Calculated properties

* AgAlO₂(101̄0) with a VB₂(101̄2) overlayer: r2SCAN+rVV10 with HSE06 band edges (remark: this method failed a lab check: a barrier's change between two metals on one substrate) barrier height Φ_Bn 0.79 eV, barrier height Φ_Bp 2.09 eV
* BaHgF₆ [R3̄m, no. 166]: r2SCAN meta-GGA 5p-projected electron count per Ba site in the occupied bands 6.0, mean energy of the filled barium 5p states measured from the valence band edge -8.85 eV, 5d-projected electron count per Hg site in the occupied bands 9.3, mean energy of the filled mercury 5d states measured from the valence band edge -5.50 eV, 2p-projected electron count per F site in the occupied bands 5.6, mean energy of the filled fluorine 2p states measured from the valence band edge -1.82 eV
* La₂Ni₉Zn [Cmmm, no. 65]: r2SCAN meta-GGA plasma frequency 3.29 eV, root mean square (RMS) electron velocity on the Fermi surface 2.89 ×10⁵ m/s, product of electrical resistivity ρ and carrier mean free path λ 14.8 ×10⁻¹⁶ Ω m², smallest principal plasma frequency 3.23 eV, max. plasma freq. 3.35 eV, product of resistivity and electron mean free path along the most favourable axis 14.2 ×10⁻¹⁶ Ω m²
* Cs₃Sn₂(SO₄)₂Cl₃ [C2/m, no. 12]: r2SCAN meta-GGA d_NN(S–O) 1.46 angstrom, d_NN(Sn–O) 2.23 angstrom, d_NN(Sn–Cl) 2.52 angstrom, d_NN(Cs–O) 3.04 angstrom
* Fe₅RhPt₂ [I4/mmm, no. 139], +2% biaxial strain parallel to (001): MACE-MPA-0 (machine-learned potential) E_strain 3.568 meV/atom, avg. in-plane stress (+ = tension) 1.941 GPa
* stannite-type Cu₂HgGeS₄: r2SCAN shifted to the HSE06 gap theoretical absorption onset relative to the band gap 0.03 eV, photon energy hν at the 10 per micron onset of direct absorption 2.18 eV, coefficient of direct absorption for 589 nm light 9.3 per μm, ideal solar cell efficiency for a 0.5 μm thick absorber with direct absorption only 31.8 %
* BaSc₂Te₄ [Pnma, no. 62]: r2SCAN+rVV10 ∂E_g/∂p -63.0 meV/GPa, theoretical dE_g/d ln V 3.03 eV, theoretical hydrostatic deformation potential of the lowest direct gap (dE/d ln V) 3.03 eV, bulk modulus B 48.1 GPa
* CoPtIr₂Ge₂Si₆ [Pm, no. 6], -2% biaxial strain parallel to (001): r2SCAN+SOC D(E) averaged from about 0.4 eV below to about 0.4 eV above E_F 0.270 states/eV per atom, E_strain 5.511 meV/atom, avg. in-plane stress (+ = tension) -2.974 GPa
* SrTiSi₂O₇ [Cmcm, no. 63], at T = 600 K: r2SCAN meta-GGA a-axis lattice thermal conductivity 3.0 W/m-K, κ_lat (b axis) 1.4 W/m-K, phonon thermal conductivity parallel to c 3.2 W/m-K
* Sr₃Ga₃N₅ [P1̄, no. 2], electrons in the conduction band: r2SCAN + spin-orbit coupling S (900 K, doping 1e+18 cm⁻³) -453 uV/K, S (900 K, doping 1e+19 cm⁻³) -260 uV/K, S (900 K, doping 1e+20 cm⁻³) -101 uV/K
* Rb3K2AgF6 [C2/m]: r2SCAN meta-GGA K-site V_zz 1.72 ×10²¹ V/m², EFG asymmetry (K) 0.01, magnitude of the K quadrupole coupling constant 2.51 MHz, highest ν_NQR(K) 1.26 MHz, Ag-site V_zz 1.76 ×10²¹ V/m², EFG asymmetry (Ag) 0.23
* Cu₂Cr₃TaS₈(101̄1) surface [R3̄m, no. 166], top layer half a layer of Cr, then Cu: r2SCAN meta-GGA site-projected magnetic moment of the outermost Cr atoms 2.95 μB
* Pu₄Sn₃O₄ [I4/mmm, no. 139]: r2SCAN meta-GGA 6d-projected electron count per Pu site in the occupied bands 1.6, centroid of the occupied Pu 6d PDOS (E_F = 0) -4.45 eV, 5f-projected electron count per Pu site in the occupied bands 5.2, centroid of the occupied Pu 5f PDOS (E_F = 0) -1.27 eV, 5s-projected electron count per Sn site in the occupied bands 1.4, centroid of the occupied Sn 5s PDOS (E_F = 0) -6.94 eV
* C24H30O18P6Tb2 [P-1]: r2SCAN+rVV10 formation energy per atom -0.9 eV atom⁻¹
* La4Zr3O12 [P1], Al on Zr's site, site 1a at 0.72 0.41 0.88, in the growth that favours it most: r2SCAN with HSE06 band edges charge-state 0 formation energy (E_F at the VB maximum) 2.53 eV, charge-state -1 formation energy (E_F at the VB maximum) 3.89 eV
* MoB₂S₄ [R3m, no. 160], temperature: 300: Boltzmann equation in the hybrid HSE06+D3 mean phonon thermal conductivity at 300 K from Boltzmann transport with the HSE06 hybrid functional 107.99 W/m-K, avg. phonon linewidth/frequency (300 K, BTE, HSE06) 0.20 %, relative coherence contribution to the lattice thermal conductivity at 300 K (BTE, HSE06) 0.00 %
* anti-Ruddlesden–Popper Ca4As2O [I4/mmm]: r2SCAN meta-GGA single-axis rms displacement u_rms (Ca, 298 K) 0.104 angstrom, single-axis rms displacement u_rms (As, 298 K) 0.091 angstrom, single-axis rms displacement u_rms (O, 298 K) 0.119 angstrom
* V₂O₅ [Cc, no. 9]: r2SCAN meta-GGA stiffness matrix element C44 12.9 GPa, stiffness matrix element C55 39.4 GPa, stiffness matrix element C66 44.9 GPa, stiffness matrix element C15 -41.4 GPa, stiffness matrix element C25 -0.8 GPa, stiffness matrix element C35 -28.5 GPa
* Bi₂AsS₂ [C2/m, no. 12]: r2SCAN+rVV10 (remark: without LO-TO splitting) highest-frequency Γ mode without LO–TO splitting 290 cm^-1
* Rb₂W₂O₇ [C2/c, no. 15]: r2SCAN meta-GGA magnetization M 0.0 μ_B/atom
* Ag3MnF7 [Cm]: r2SCAN+U theoretical band gap of the nonpolar reference structure 0.19 eV
* Sr₂InTeSe₅ [Cmc2₁, no. 36]: r2SCAN+rVV10 average Bader volume of Sr 20.0 Å³, average Bader volume of In 19.9 Å³, average Bader volume of Te 25.7 Å³, average Bader volume of Se 33.7 Å³
* AgAlSnSe4 [Imma], Si substituting for Al, 1 in 4: r2SCAN meta-GGA lattice parameter a 7.659 angstrom, b 7.954 angstrom, c 11.08 angstrom, mean distance between the dopant and its 6 nearest neighbours 2.531 angstrom, per-atom volume change ΔV/V_0 -0.051 %
* Zn5Se4S [R3m]: r2SCAN meta-GGA energy above the convex hull 8 meV/atom, cohesive energy E_c 2.91 eV atom⁻¹, ρ_calc 5.07 g cm⁻³